formula	symmetry	theory	transient electron drift velocity averaged over the initial 50 nm at 300 kV/cm [10⁷ cm/s]	electron drift velocity at 300 kV/cm [10⁷ cm/s]
SrZnO2	Pnma	ensemble Monte Carlo (on r2SCAN's valleys corrected by HSE06)	1.596	1.66